| compound | symmetry | system | theory | surface electron affinity [eV] |
|---|---|---|---|---|
| BaTeO4 | P21/c | (001) surface plane, 13.5 Å film | r2SCAN | 2.45 |